First-principles data

crystal  symmetry  functional  result
pseudobrookite Sc2TiO5  -  HSE06 hybrid DFT  calculated energy band gap 4.92 eV
WZ indium monoarsenide  -  DFT-LDA  wavenumber of the lowest-lying optical phonon at the Brillouin zone centre (negative if imaginary) 38.85 cm⁻¹
Y5Ru2Ge  I4/mcm  DFT (PBEsol)  formation energy -0.45 eV atom⁻¹
CaMg2Sb2  P-3m1  HSE06 hybrid DFT  calculated energy band gap 1.30 eV